{"formula": "B6P(01-12) [R-3m] on top of MgSiAs2(100) [I-42d]", "xc": "r²SCAN+rVV10", "work of separation (WoS) [J m⁻²]": 2.72, "shortest interatomic distance across the interface [Å]": 2.03, "interface dipole Δ [eV]": 0.42}
{"formula": "La2SnO5", "sg": "Pnma", "case": "electrons", "xc": "r²SCAN+SOC", "thermopower at room temperature for a doping level of 1e+18 cm⁻³ [μV/K]": -400, "thermopower at room temperature for a doping level of 1e+19 cm⁻³ [μV/K]": -211, "thermopower at room temperature for a doping level of 1e+20 cm⁻³ [μV/K]": -67}